First-principles data

* La4Mn3CuSi4B12 [C222, No. 21]: r2SCAN bulk modulus B 124 GPa
* Pt9AlGa2 [P-3m1, No. 164]: PBEsol bulk modulus B 250 GPa
* BiSbSSe2 [Cm, No. 8]: PET-OMat-S+D3(BJ) (machine-learned potential) bulk modulus B 35 GPa
* Y7FeI12 [R-3, No. 148]: r2SCAN+rVV10 bulk modulus B 22 GPa
* Ge2SeS [Pmn21]: r2SCAN+rVV10 bulk modulus B 30 GPa
* Al2S2Te [I41md]: PET-OMAD-S (machine-learned potential) bulk modulus B 30 GPa
* CsSr5N10 [P4/mmm, No. 123]: PBEsol bulk modulus B 51 GPa
* Cu2GeS3 [Fdd2]: r2SCAN bulk modulus B 82 GPa
* Y3ScAs4 [Cmmm, No. 65]: r2SCAN bulk modulus B 83 GPa
* Ba2ZnS2F2 [P-4m2, No. 115]: r2SCAN bulk modulus B 59 GPa
* Sr2PdAg [R3m, No. 160]: PBEsol bulk modulus B 24 GPa
* Ta4Rh5Zn [P4/mmm]: r2SCAN bulk modulus B 238 GPa